Calculated properties

According to r2SCAN+U, scaled to measurement, beta-magnesium chloride has a Mn²⁺ emission energy (r2SCAN+U) of 1.91 eV.
According to HSE06+D3(BJ), C₁₄H₁₄N₄O₄ (space group P1̄) (at 1 GPa) (remark: doubtful: the cell isn't fully relaxed) has a calculated Eg^dir of 3.172 eV.
At the optB88-vdW level, InPtF₆ (space group C2/m) shows a lowest zone-centre optic mode frequency (negative when imaginary) of 78.44 cm⁻¹.
At the r2SCAN meta-GGA level, aluminum hydroxide (space group P2₁2₁2₁) shows a Froehlich coupling parameter of the electron polaron of 1.73, a conduction-band polaron binding energy of 176 meV, an effective mass of the electron polaron of 0.60 m_0 and an averaged LO-phonon energy ELO of 100 meV.
At the r2SCAN meta-GGA level, Mn2SiO4 (space group Pnma) shows a largest altermagnetic band splitting of 0.16 eV, a mean altermagnetic band splitting of 0.016 eV and a stabilization energy of the best altermagnetic state over the best non-altermagnetic state of 2.1 meV per magnetic atom.
At the r2SCAN meta-GGA level, Ba2Au4SnGe3 (space group P-4m2) shows a G-modulus of 27.5 GPa, a Young's modulus (Y) of 73.2 GPa, a Poisson's coefficient ν of 0.33, a ρ_calc of 9.83 g cm⁻³, a B of 72.1 GPa and an A^U of 0.31.
According to r2SCAN+U, Na₄Mn₂P₂O₇F₆ (space group P2/c) has an electron density-of-states effective mass of 17 m_0, an effective density of states in the conduction band at 300 K of 1.8e+21 cm^-3, an energy of the next same-spin conduction band above the lowest conduction band of 0.00 eV, a separation between the spin-up and spin-down conduction band minima of 0.27 eV, a hole effective mass of 30 m_0 and a hole DOS effective mass of 14 m_0.
At the r2SCAN meta-GGA level, In₃Sr₄Ge (space group Pmm2) shows a net spin moment of 0.00 μB per atom.
According to r2SCAN meta-GGA, Ir₃Zr₂Hf (space group Immm) has a Vzz(Hf) of -6.39 ×10²¹ V/m², a magnitude of the Hf quadrupole coupling constant of 521 MHz, a frequency of the uppermost Hf NQR line of 110 MHz, a Vzz(Zr) of 2.79 ×10²¹ V/m² and an electric field gradient asymmetry η at the zirconium nucleus of 0.94.
At the PET-OMAD-S (machine-learned potential) level, CuLaBN (space group P4/nmm) (remark: without LO-TO splitting) shows a highest phonon wavenumber at q = 0 (without LO–TO splitting) of 1148 cm⁻¹.
At the r2SCAN+rVV10 level, C₁₄H₈Mn₂N₂O₁₀ (space group P2₁/c) shows a Néel transition temperature of 5.6 K, a mean-field ordering temperature of 16 K, a ΘCW of -16 K, a bandwidth of spin-wave excitations of 1.6 meV and a spin-wave velocity vsw (maximum) of 0.89 km/s.
At the r2SCAN meta-GGA level, CuPtPdTi (space group I4̄m2) shows a C11 of 275 GPa, a C12 of 175 GPa, a C13 of 168 GPa, a C33 of 286 GPa, a C44 of 109 GPa and a C66 of 136 GPa.
At the r2SCAN meta-GGA level, PtFe₂O (space group C2) shows a bulk resistivity times mean free path along the axis where the product is largest of 44.0 ×10⁻¹⁶ Ω m² and a spin polarization P of the electric current of 41 %.
According to r2SCAN meta-GGA, Zr₂Se₂S (space group C2/m) has a calculated energy band gap of 0.00 eV.
According to PET-MAD-S 1.6 (machine-learned potential), SrPtCuGa2 (space group P4/nmm) (+1.5% biaxial strain in the (001) plane) has a mean atomic volume of 19.6 A^3/atom.
According to r2SCAN+rVV10, Si-terminated Ti₃SiC₂(0001) (312 MAX structure) with a Pb(111) overlayer has an ideal work of separation of 1.28 J/m², a work of adhesion (lesser of the work of separation and twice the metal surface energy) of 0.93 J/m², an equilibrium wetting angle θeq of 0 degrees and an interfacial distance of 2.53 Å.
According to PET-OMat-S (machine-learned potential), CrTiZr₂Hf₂N₆ (space group C2) (remark: not the ground state) has a mean atomic volume of 11.1 A^3/atom.
At the r2SCAN meta-GGA level, MnTaSi (space group Pnma) shows a C44 of 159 GPa, a C55 of 128 GPa and a C66 of 193 GPa.
At the r2SCAN+rVV10 level, In5Te3 (space group Cmcm) shows an unscreened free-electron (Drude) plasma energy of 2.78 eV, a minimum unscreened ħω_p over polarizations of 2.12 eV, a lowest plasmon energy ħω_pl of 12.76 eV, a solar absorptance αs (opaque) of 42 %, a visible light transmittance of a 10 nm film of 13 % and a hyperbolic bandwidth of 0.00 eV.
According to GGA-PBEsol, ordered Ga₀.₄Al₀.₆P₀.₆Sb₀.₄ (space group Imm2) has a longitudinal sound speed in the polycrystalline material of 5.550 km/s, a transverse sound velocity vt of the polycrystalline aggregate of 3.150 km/s and an elastic Debye temperature θD of 364.5 K.
According to r2SCAN+U, AmFeO₃ (space group Pnma) has a CBM effective mass of 7.50 m_0.
At the PBEsol+DMFT at 600 K with a fixed double counting, paramagnetic level, CoMoSi (space group Pnma) shows a DMFT bandgap Eg in the PM phase of 0.0 eV, a DMFT mass renormalization of 1.34, a DMFT electronic specific heat coefficient per formula unit of 7.6 mJ/(mol K²), a largest single-axis instantaneous local moment from dynamical mean-field theory of 1.77 μ_B and a maximum persistent local magnetic moment along one axis in the paramagnetic state (DMFT) of 0.24 μ_B.
At the PET-OMAD-S (machine-learned potential) level, CdCa₄ (space group I4/m) shows a lowest zone-centre optic mode frequency (negative when imaginary) of 75.55 cm⁻¹.
At the r2SCAN meta-GGA level, Mo₆Nb₂Ti (space group P1̄) shows a ΔEf of -0.09 eV/atom.
At the r2SCAN meta-GGA level, the (001) surface of Fe3GaB (space group C2/m) shows a surface formation energy of 1.07 J/m².
According to HSE06 hybrid DFT, N on O's site next to Y on Hf's site in monoclinic HfO2 (space group P21/c) (remark: the host may rearrange around N_O–Y_Hf(+5); N_O–Y_Hf(+5) may not be converged) has a defect magnetic moment μ in the q = +5 state of 1 μ_B.
At the r2SCAN+rVV10 with HSE06 band edges level, S on Mo's site in WMoS4 (space group P-6m2) (in the growth that favours it most) (remark: further charges may be stable) shows a defect formation enthalpy with the Fermi energy at midgap of 3.45 eV.
According to r2SCAN+U, the V_{O}⁰ defect in ferric selenite (space group P6₃/m) (site 12i at 0.18 0.76 0.57, O-rich) has a net magnetic moment change Δμ of 0.0 μ_B.
According to HSE06+D3(BJ), C₆H₆N₂O₂Te (space group P1̄) (+2% biaxial strain in the (001) plane, other dimensions held) has a calculated energy band gap of 3.04 eV.
According to r2SCAN+U, nickel molybdate (space group P2₁/c) has a hull distance of 30 meV per atom and a ρ_calc of 4.76 g cm⁻³.
According to r2SCAN meta-GGA, Nd4Os6O19 (space group I23) (remark: 4f levels left out) has a hull distance of 2 meV per atom, a ρ_calc of 9.33 g cm⁻³, a net magnetisation without the 4f contribution of 2 μB per formula unit and an E_form (SOC) of -2.030 eV/atom.
According to r2SCAN+U, Rh₂CoTeO₈ (space group Cmmm) has a bulk modulus B0 of 199 GPa.